According to PBEsol, with HSE06's band energies, HoTlTe2 in #166 has a c-axis electron mobility (tetragonal, trigonal or hexagonal) of 23 cm²/(V s).